DFT results

Crystal	Space group	Theory	Minimum first-shell coordination distance d_min of O [angstrom]	Longest O bond length in the first coordination shell [angstrom]
CH6N4O4	P21/c, no. 14	HSE06+D3	1.249	1.255
B-Ta2O5	-	DFT-HSE06	1.834	2.147